Simulation summary

| compound | symmetry | case | functional | remark | result | lab value |
|---|---|---|---|---|---|---|
| TlZr2C MAX phase | - | - | r2SCAN | - | vibrational entropy S_vib at T = 50 K 14.0 J/(mol K); vibrational entropy S_vib at T = 100 K 40.4 J/(mol K); vibrational entropy S_vib at T = 200 K 84.4 J/(mol K); vibrational entropy S_vib at T = 298 K 116.8 J/(mol K); vibrational entropy S_vib at T = 600 K 180.8 J/(mol K); vibrational entropy S_vib at T = 1000 K 230.4 J/(mol K) | - |
| Ga2Co2Mn2TiZr | P-4m2, no. 115 | 1 + 1 superlattice | PBEsol+DMFT | - | electronic specific-heat coefficient γ 115.68 mJ/(mol K²) | - |
| SnPb2S3 | P-3m1, no. 164 | - | PBEsol | - | lowest optical phonon frequency at Γ (imaginary shown as negative) 48.19 1/cm; direction-averaged CLTE at 300 K 21.47 ppm/°C; linear thermal expansivity normal to the c-axis at 300 K 23.02 ppm/°C; linear expansion coefficient α∥c at 300 K 18.36 ppm/°C; average Grüneisen parameter at 300 K 2.414; isobaric heat capacity Cp at T = 300 K 151.74 J/(mol K) | - |
| Sn2CuZr | P4/nmm, no. 129 | - | r2SCAN | - | molar heat capacity at constant volume at 50 K 38.0 J/(mol K); molar heat capacity at constant volume at 100 K 73.2 J/(mol K); molar heat capacity at constant volume at 200 K 92.0 J/(mol K); molar heat capacity at constant volume at 298 K 96.0 J/(mol K); molar heat capacity at constant volume at 600 K 98.8 J/(mol K); molar heat capacity at constant volume at 1000 K 99.6 J/(mol K) | - |
| RuVLiSi | F-43m, no. 216 | - | r2SCAN, quasi-harmonic to first order, at constant pressure, with the electrons' part, if any | - | heat capacity at constant pressure at 300 K (r2SCAN) 83.2 J/(mol K) | - |
| Ca3Co4Ga4 | I-43m | - | r2SCAN | - | ΔE_hull 72 meV/atom; energy of cohesion 3.61 eV atom⁻¹; DOS at the Fermi level 0.28 per eV per atom; bare linear specific-heat coefficient γb 7.4 mJ/(mol K²); ρ_calc 5.25 g/cc | - |
| amorphous Fe56P24B20 | - | - | r2SCAN | a learned potential made the glass | phonon entropy at 300 K 2.75 k_B per atom; zero-point energy per atom 54.7 meV/atom | - |
| Co5Ni6Pd | Cmmm | - | r2SCAN | - | ΔE_hull 33 meV/atom; energy of cohesion 4.63 eV atom⁻¹; DOS at the Fermi level 0.72 per eV per atom; bare linear specific-heat coefficient γb 20.5 mJ/(mol K²); ρ_calc 9.46 g/cc | - |
| CrSi | P213 | - | PBEsol | - | lowest optical phonon frequency at Γ (imaginary shown as negative) 183.3 1/cm; direction-averaged CLTE at 300 K 7.079 ppm/°C; average Grüneisen parameter at 300 K 1.538; isobaric heat capacity Cp at T = 300 K 43.80 J/(mol K); entropy at 298.15 K 42.12 J/(mol K) | linear thermal expansion coefficient = 11.3 10⁻⁶/K (293 to 1043 K), heat capacity = 44.88 J/(mol K) (298.15 K), standard entropy = 10.5 cal/(mol K) (298 K) |
| Ga12MgY4 | Im-3m, no. 229 | - | r2SCAN+rVV10, quasi-harmonic to first order, at constant pressure, with the electrons' part, if any | - | heat capacity at constant pressure at 300 K (r2SCAN) 422 J/(mol K) | - |
| Zr2Au3Zn3 | R3m | - | r2SCAN | - | ΔE_hull 25 meV/atom; energy of cohesion 3.70 eV atom⁻¹; DOS at the Fermi level 0.21 per eV per atom; bare linear specific-heat coefficient γb 4.00 mJ/(mol K²); ρ_calc 11.58 g/cc; formation enthalpy with spin-orbit coupling -0.465 eV atom⁻¹ | - |
| Pt3CuO8 | R-3m, no. 166 | - | r2SCAN+rVV10 | - | molar heat capacity at constant volume at 50 K 30 J/(mol K); molar heat capacity at constant volume at 100 K 73 J/(mol K); molar heat capacity at constant volume at 200 K 158 J/(mol K); molar heat capacity at constant volume at 298 K 215 J/(mol K); molar heat capacity at constant volume at 600 K 274 J/(mol K); molar heat capacity at constant volume at 1000 K 289 J/(mol K) | - |
| Ni2VSi2 | I4/mmm, no. 139 | - | PBEsol+DMFT | - | electronic specific-heat coefficient γ 13.290 mJ/(mol K²) | - |
| Eu2RbBr5 | I4/mcm, no. 140 | - | r2SCAN+rVV10 | - | molar heat capacity at constant volume at 50 K 119.2 J/(mol K); molar heat capacity at constant volume at 100 K 172.0 J/(mol K); molar heat capacity at constant volume at 200 K 192.0 J/(mol K); molar heat capacity at constant volume at 298 K 196.0 J/(mol K); molar heat capacity at constant volume at 600 K 198.4 J/(mol K); molar heat capacity at constant volume at 1000 K 199.2 J/(mol K) | - |
| Zn8MgSc3 | P3m1, no. 156 | - | r2SCAN | - | ΔE_hull 4 meV/atom; energy of cohesion 2.48 eV atom⁻¹; DOS at the Fermi level 0.51 per eV per atom; bare linear specific-heat coefficient γb 14.3 mJ/(mol K²); ρ_calc 5.76 g/cc | - |
| CoV5 | Cmmm, no. 65 | - | r2SCAN | - | ΔE_hull 30 meV/atom; energy of cohesion 4.76 eV atom⁻¹; DOS at the Fermi level 0.94 per eV per atom; bare linear specific-heat coefficient γb 13.26 mJ/(mol K²); ρ_calc 6.84 g/cc | - |
| Pt2NiSc | I4/mmm, no. 139 | - | r2SCAN | - | ΔE_hull 108 meV/atom; energy of cohesion 5.84 eV atom⁻¹; DOS at the Fermi level 0.69 per eV per atom; bare linear specific-heat coefficient γb 6.52 mJ/(mol K²); ρ_calc 13.63 g/cc; formation enthalpy with spin-orbit coupling -0.811 eV atom⁻¹ | - |
| Ga2NbZr2 | P4/mbm, no. 127 | - | r2SCAN | - | ΔE_hull 50 meV/atom; energy of cohesion 5.25 eV atom⁻¹; DOS at the Fermi level 0.73 per eV per atom; bare linear specific-heat coefficient γb 8.55 mJ/(mol K²); ρ_calc 7.28 g/cc | - |
| MoW2Nb3 | Cmmm, no. 65 | - | r2SCAN | - | ΔE_hull 17 meV/atom; energy of cohesion 6.88 eV atom⁻¹; DOS at the Fermi level 0.55 per eV per atom; bare linear specific-heat coefficient γb 7.80 mJ/(mol K²); ρ_calc 12.26 g/cc; formation enthalpy with spin-orbit coupling -0.058 eV atom⁻¹ | - |
| HfZrTa2Nb2 | Cm | - | PBEsol+DMFT | - | electronic specific-heat coefficient γ 19.590 mJ/(mol K²) | - |
| γ-TiAl | P4/mmm | - | PBEsol+DMFT | - | electronic specific-heat coefficient γ 5.786 mJ/(mol K²) | - |
| Bi2AuMg6 | P-62m, no. 189 | - | r2SCAN | - | ΔE_hull 15 meV/atom; energy of cohesion 2.39 eV atom⁻¹; DOS at the Fermi level 0.18 per eV per atom; bare linear specific-heat coefficient γb 3.87 mJ/(mol K²); ρ_calc 6.01 g/cc; formation enthalpy with spin-orbit coupling -0.355 eV atom⁻¹ | - |
| ReNbNa2O6 | P21/c, no. 14 | - | r2SCAN | - | ΔE_hull 16 meV/atom; energy of cohesion 5.61 eV atom⁻¹; DOS at the Fermi level 0.20 per eV per atom; bare linear specific-heat coefficient γb 4.8 mJ/(mol K²); ρ_calc 6.07 g/cc; formation enthalpy with spin-orbit coupling -2.287 eV atom⁻¹ | - |
| GaTa3 | I-4, no. 82 | - | r2SCAN | - | ΔE_hull 54 meV/atom; energy of cohesion 6.86 eV atom⁻¹; DOS at the Fermi level 0.71 per eV per atom; bare linear specific-heat coefficient γb 6.68 mJ/(mol K²); ρ_calc 14.63 g/cc; formation enthalpy with spin-orbit coupling -0.189 eV atom⁻¹ | - |